* CuBeGaSe3 (space group Cm), compare: mixture: PBEsol against the same mixture relaxed again PBEsol energy relative to the mixture of competing phases 26 meV/atom